LiMgTi4V2N8 (space group C222, No. 21) | PBEsol | net moment per formula unit: 0.00 μB